Task: estimate the rev-vdW-DF2 result for Zr$_3$S$_2$Se$_2$Te$_2$ [P3m1, #156].
Answer: unit cell volume (Z = 1) 232.4 Å³

Task: estimate the DFT-r2SCAN result for NdTi$_5$Sb [P2$_1$/m, #11].
Answer: unit cell volume 1813 Å³ and number of formula units Z 12

Q: What does DFT-r2SCAN give for ScRh2Ge [I4/mmm]?
A: The unit cell volume is 119.0 Å³, the number of atoms in the cell is 8 and the volume per atom is 14.87 Å³.

Q: What does DFT-r2SCAN give for HfCo$_4$Ge$_6$ [I$\bar{4}$2m, #121]?
A: The unit cell volume (22 atoms) is 321.8 Å³.

Q: What does vdW-DF-cx give for tin ditelluride (SnTe$_2$) [R$\bar{3}$m, #166]?
A: The unit cell volume (hexagonal axes, Z = 3) is 285.2 Å³ and the volume per atom is 31.69 Å³.

Q: What does DFT-r2SCAN give for La$_3$Ga$_8$Al$_3$ [Immm, #71]?
A: The unit cell volume is 569.2 Å³, the number of formula units Z is 2 and the volume per atom is 20.33 Å³.

Task: estimate the DFT-r2SCAN result for TaW$_2$Mo$_5$Ge$_4$Si$_{12}$ [P4/mmm, #123].
Answer: unit cell volume (Z = 1) 333.8 Å³

Q: What does DFT-r2SCAN give for LiSr$_2$TcO$_6$ [I4/m, #87]?
A: The unit cell volume is 240.6 Å³, the number of formula units Z is 2 and the volume per atom is 12.03 Å³.

Task: estimate the DFT-PBEsol result for Ba$_3$MgO [Pm$\bar{3}$m, #221].
Answer: unit cell volume (5 atoms) 166.1 Å³ and volume per atom 33.23 Å³

Q: What does MACE-MPA-0 (machine-learned potential) give for ScPt$_5$As [P4/mmm, #123]?
A: The unit cell volume (Z = 1) is 115.5 Å³.

Q: What does PET-MAD-S 1.6 (machine-learned potential) give for Sr4As2ClBr [P-1]?
A: The unit cell volume is 504.9 Å³, the number of formula units Z is 2 and the volume per atom is 31.56 Å³.

Task: estimate the r2SCAN+D4 result for rocksalt magnesium sulphide.
Answer: unit cell volume (8 atoms) 139.3 Å³ and volume per atom 17.41 Å³